Calculations on triclinic C7H8CuIN2O2 (space group P-1) with r2SCAN+rVV10 yield a linear pressure coefficient of E_g of -58.7 meV/GPa, a theoretical band gap volume deformation potential of 0.88 eV, a theoretical V(∂E_g^dir/∂V) of 0.87 eV and a bulk modulus under hydrostatic loading of 15.0 GPa.